Calculated properties

VMnB3 (101) surface in Cmcm, orthorhombic | DFT-r2SCAN | work function Φ 4.71 eV